{"compound": "magnesium hafnate", "space_group": "R3c", "method": "DFT-HSE06", "conventional cell volume (hexagonal axes, 30 atoms) [Å³]": 341.1}
{"compound": "Mg7In", "space_group": "P-6m2", "method": "DFT-r2SCAN", "conventional cell volume [Å³]": 179.5, "number of atoms in the cell": 8}